First-principles data

PtSbS (space group P2_13), gap: HSE06 / r2SCAN, with independent particles / thickness for an optical density of 3 at 193 nm 52 nm / film's refractive index n at 193 nm 1.93 / film's extinction coefficient k at 193 nm 2.04